Computed values

Compound & Space group & Method & Distance to the next valence band [eV] \\
\hline
RbCu$_3$O$_2$ & P-3m1 & DFT-r2SCAN & 0.00 \\
RbCuCl$_4$ & P2$_1$/c & r²SCAN+rVV10 & 0.00 \\
C$_{26}$H$_{30}$N$_4$S$_4$ & P-1 & r²SCAN+rVV10 & 0.64 \\